Calculated properties

Compound, Symmetry, Method, Remark, Collinear spin Hall conductivity from r2SCAN with spins parallel to the spin current [ħ/e S/cm], Spin-Hall conductivity (SHC) at the r²SCAN level [ħ/e S/cm]
HgPd2, P-3m1, "r2SCAN, intrinsic part, bands filled at 300 K", -, 46, 400
NiBiSe, P2_13, "r2SCAN, intrinsic part, bands filled at 300 K", without its moments, 77, 472